Computed values

Compound  Symmetry  Functional  m*_DOS (electrons) [m_0]  CB effective density of states at 300 K [cm⁻³]  Energy difference between the first and second conduction bands [eV]  Valence-band hole effective mass [m_0]  mdh* [m_0]  Valence-band effective DOS at 300 K [cm⁻³]
BaAl2(CO3)2(OH)4·3H2O  P-1  r2SCAN+rVV10  0.70  1.5e+19  0.54  10  9.2  7e+20